Simulation summary

| formula | symmetry | case | theory | superconducting temperature by anisotropic Eliashberg theory in r2SCAN, with any correction for spin-orbit coupling [K] |
|---|---|---|---|---|
| B2Rh5Sc2Zn | No. 127 | - | anisotropic Eliashberg theory in r2SCAN | 0.0 |
| HoRhGe | Pnma | - | anisotropic Eliashberg theory in r2SCAN | 0.2 |
| Pd2Zn | I4/mmm | - | anisotropic Eliashberg theory in r2SCAN | 0.0 |
| PrZrN2 | R-3m | - | anisotropic Eliashberg theory in r2SCAN | 3.6 |
| MoZr5 | No. 12 | spin-orbit: if heavy | anisotropic Eliashberg theory in r2SCAN | 8.6 |